DFT results

r2SCAN gives Nb2Si3As (P4/nmm) a volume of the conventional unit cell (12 atoms) of 190.7 Å³ and a volume per atom of 15.89 Å³.